Calculated properties

* La2Mg3Ag (space group Pmm2): r²SCAN elastic tensor component C44 23.6 GPa, elastic tensor component C55 17.6 GPa, elastic tensor component C66 17.7 GPa
* tetragonal GaRh3Sc4 (space group P4/mmm): r²SCAN optical dielectric constant (real part, 633 nm) -3.0, imaginary part of the dielectric function at 633 nm 13
* MgAuAs (space group P63/mmc): r²SCAN shortest Au–As distance 2.51 Å, shortest Mg–Au distance 3.10 Å
* full-Heusler Co2TiGe, +2% (110) biaxial strain: PET-OMat-S (machine-learned potential) lowest ω_opt(Γ) (< 0 if imaginary) 178.3 cm⁻¹
* orthorhombic CrIn2TeO8 (space group Cmmm), (010) facet, 6.9 Å thick: PBEsol magnetic moment 0.16 Bohr magnetons per atom
* tetragonal K4IClBr2 (space group I-4), +1.5% (001) biaxial strain: HSE06 calculated VBM–CBM gap 4.97 eV
* o-silicon phosphide, Si vacancy, 4a position with (x, y, z) = (0, 0.2, 0.44): HSE06 (remark: further charges may be stable) acceptor ionization energy (0/-) 1.32 eV, transition level ε(0/-) measured down from the CBM 0.56 eV, transition level ε(-/2-) measured from the VBM 1.38 eV, transition level ε(-/2-) measured down from the CBM 0.50 eV
* Cs2Pd3Bi2 (space group C2/m): r²SCAN+rVV10, from the Fermi surface average plasma frequency ω_p 2.95 eV